When HoMnO3 [P63cm] is calculated with r2SCAN0 (remark: 4f moments left out), the total magnetic moment per formula unit is 1.33 μB.